| Compound | Space group | System | Theory | Result |
|---|---|---|---|---|
| tetragonal Sc2BiO | P4/nmm, no. 129 | - | r2SCAN | N(E_F) 0.46 per eV per atom |
| monoclinic Sb2(SO4)3 | P21/c, no. 14 | Cu_i, under the most favorable growth conditions for the defect | r²SCAN with HSE06 band edges | defect formation energy of the +2 charge state for E_F at the valence band edge -3.19 eV; defect formation energy of the +1 charge state for E_F at the valence band edge -1.31 eV; defect formation energy of the 0 charge state for E_F at the valence band edge 2.64 eV; defect formation energy of the -1 charge state for E_F at the valence band edge 6.63 eV |